1. Ac₂O₂Te in #139: r2SCAN shifted to the HSE06 gap + SOC index of refraction at 589 nm for light polarized perpendicular to the c-axis 2.57, refractive index nc at 589 nm 2.39
2. C₁₀H₁₃N₃O in #2: r2SCAN+rVV10 shifted to the HSE06 gap principal index of refraction at λ = 589 nm with vibration direction 37° from c 1.55, n(589 nm) at 26° from the b axis 1.73, index of refraction at 35° to the a-axis for a wavelength of 589 nm 1.93
3. YZnB₅O₁₀ in #14: r2SCAN shifted to the HSE06 gap index of refraction at 11° to the a-axis for a wavelength of 589 nm 1.73, index of refraction along b at a wavelength of 589 nm 1.75, principal index of refraction at λ = 589 nm with vibration direction 51° from c 1.76
4. Li₂Ni₃O₆ (lithium nickel oxide) in #2: r2SCAN+U shifted to the HSE06 gap n(589 nm) at 32° from the b axis 2.65, index of refraction at 28° to the a-axis for a wavelength of 589 nm 3.12, principal index of refraction at λ = 589 nm with vibration direction 51° from c 3.24